Zn2SeS (P-4m2) by G0W0 with the Wannier-Mott model (from r2SCAN) (remark: with the binding by the Wannier-Mott model) → theoretical optical gap E$_{opt}$ from G_0W_0 plus the Bethe-Salpeter equation 2.96 eV, lowest direct excitonic transition energy from G₀W₀ and the Bethe–Salpeter equation 2.96 eV
CaGe2O5 (Pbam) by G0W0 with the Bethe-Salpeter equation (from r2SCAN) → theoretical optical gap E$_{opt}$ from G_0W_0 plus the Bethe-Salpeter equation 5.40 eV, lowest direct excitonic transition energy from G₀W₀ and the Bethe–Salpeter equation 5.40 eV, theoretical excitonic binding energy entering the optical bandgap 0.32 eV
yttrium heptatantalate (YTa$_{7}$O$_{19}$) (P-6c2, #188) by G0W0 with the Bethe-Salpeter equation (from r2SCAN) → theoretical optical gap E$_{opt}$ from G_0W_0 plus the Bethe-Salpeter equation 4.45 eV, lowest direct excitonic transition energy from G₀W₀ and the Bethe–Salpeter equation 4.45 eV, theoretical excitonic binding energy entering the optical bandgap 0.63 eV